Within r2SCAN+rVV10, Cs2PdSb2 (Cmcm) is found to have an entropy of lattice vibrations at 50 K of 71.5 J/(mol K), an entropy of lattice vibrations at 100 K of 137.5 J/(mol K), an entropy of lattice vibrations at 200 K of 217.0 J/(mol K), an entropy of lattice vibrations at 298 K of 265.5 J/(mol K), an entropy of lattice vibrations at 600 K of 352.0 J/(mol K) and an entropy of lattice vibrations at 1000 K of 415.5 J/(mol K).

Within r²SCAN, NdVO4 (I41/amd) is found to have an entropy of lattice vibrations at 50 K of 8.4 J/(mol K), an entropy of lattice vibrations at 100 K of 31.8 J/(mol K), an entropy of lattice vibrations at 200 K of 82.2 J/(mol K), an entropy of lattice vibrations at 298 K of 123.0 J/(mol K), an entropy of lattice vibrations at 600 K of 210.6 J/(mol K) and an entropy of lattice vibrations at 1000 K of 282.6 J/(mol K).

Within r²SCAN, AgEuH₆Ir (F4̄3m) is found to have an entropy of lattice vibrations at 50 K of 35.1 J/(mol K), an entropy of lattice vibrations at 100 K of 76.5 J/(mol K), an entropy of lattice vibrations at 200 K of 133.2 J/(mol K), an entropy of lattice vibrations at 298 K of 175.5 J/(mol K), an entropy of lattice vibrations at 600 K of 274.5 J/(mol K) and an entropy of lattice vibrations at 1000 K of 366.3 J/(mol K).

Cu2MgSnSe4 (P-42m) was studied in r²SCAN, where its entropy of lattice vibrations at 50 K equals 45.6 J/(mol K), its entropy of lattice vibrations at 100 K equals 117.6 J/(mol K), its entropy of lattice vibrations at 200 K equals 228.0 J/(mol K), its entropy of lattice vibrations at 298 K equals 301.6 J/(mol K), its entropy of lattice vibrations at 600 K equals 436.8 J/(mol K) and its entropy of lattice vibrations at 1000 K equals 538.4 J/(mol K).

silicon diphosphate (SiP2O7) (P2₁/c) was studied in r²SCAN, where its entropy of lattice vibrations at 50 K equals 2 J/(mol K), its entropy of lattice vibrations at 100 K equals 15 J/(mol K), its entropy of lattice vibrations at 200 K equals 61 J/(mol K), its entropy of lattice vibrations at 298 K equals 109 J/(mol K), its entropy of lattice vibrations at 600 K equals 233 J/(mol K) and its entropy of lattice vibrations at 1000 K equals 346 J/(mol K).

Within r2SCAN+rVV10, Ba2OTe (Cmcm) is found to have an entropy of lattice vibrations at 50 K of 33.2 J/(mol K), an entropy of lattice vibrations at 100 K of 76.4 J/(mol K), an entropy of lattice vibrations at 200 K of 133.6 J/(mol K), an entropy of lattice vibrations at 298 K of 170.8 J/(mol K), an entropy of lattice vibrations at 600 K of 238.8 J/(mol K) and an entropy of lattice vibrations at 1000 K of 289.2 J/(mol K).

CdI2-type magnesium diiodide (MgI2) was studied in r2SCAN+rVV10, where its entropy of lattice vibrations at 50 K equals 24.6 J/(mol K), its entropy of lattice vibrations at 100 K equals 57.6 J/(mol K), its entropy of lattice vibrations at 200 K equals 102.3 J/(mol K), its entropy of lattice vibrations at 298 K equals 130.8 J/(mol K), its entropy of lattice vibrations at 600 K equals 182.1 J/(mol K) and its entropy of lattice vibrations at 1000 K equals 220.2 J/(mol K). As measured, it has a standard entropy of 31 cal/(mol K) (298 K).

Ba₃P₃Sn (P2₁/c) was studied in r2SCAN+rVV10, where its entropy of lattice vibrations at 50 K equals 49.0 J/(mol K), its entropy of lattice vibrations at 100 K equals 119.7 J/(mol K), its entropy of lattice vibrations at 200 K equals 219.1 J/(mol K), its entropy of lattice vibrations at 298 K equals 284.2 J/(mol K), its entropy of lattice vibrations at 600 K equals 403.2 J/(mol K) and its entropy of lattice vibrations at 1000 K equals 491.4 J/(mol K).

GdIS (Pmmn) was studied in r2SCAN+rVV10, where its entropy of lattice vibrations at 50 K equals 25.2 J/(mol K), its entropy of lattice vibrations at 100 K equals 55.2 J/(mol K), its entropy of lattice vibrations at 200 K equals 97.5 J/(mol K), its entropy of lattice vibrations at 298 K equals 125.4 J/(mol K), its entropy of lattice vibrations at 600 K equals 176.4 J/(mol K) and its entropy of lattice vibrations at 1000 K equals 214.2 J/(mol K).

ordered Ga₀.₅Al₀.₅P (R3m) was studied in r²SCAN, where its entropy of lattice vibrations at 50 K equals 3.0 J/(mol K), its entropy of lattice vibrations at 100 K equals 11.6 J/(mol K), its entropy of lattice vibrations at 200 K equals 30.4 J/(mol K), its entropy of lattice vibrations at 298 K equals 46.0 J/(mol K), its entropy of lattice vibrations at 600 K equals 77.6 J/(mol K) and its entropy of lattice vibrations at 1000 K equals 102.4 J/(mol K).

Within r²SCAN, Ba₃Ir₂O₉Sr (C2/c) is found to have an entropy of lattice vibrations at 50 K of 56 J/(mol K), an entropy of lattice vibrations at 100 K of 144 J/(mol K), an entropy of lattice vibrations at 200 K of 296 J/(mol K), an entropy of lattice vibrations at 298 K of 411 J/(mol K), an entropy of lattice vibrations at 600 K of 646 J/(mol K) and an entropy of lattice vibrations at 1000 K of 831 J/(mol K).

AlCo₅O₈ (R3̄m) was studied in r2SCAN+U, where its entropy of lattice vibrations at 50 K equals 4 J/(mol K), its entropy of lattice vibrations at 100 K equals 28 J/(mol K), its entropy of lattice vibrations at 200 K equals 106 J/(mol K), its entropy of lattice vibrations at 298 K equals 188 J/(mol K), its entropy of lattice vibrations at 600 K equals 385 J/(mol K) and its entropy of lattice vibrations at 1000 K equals 553 J/(mol K).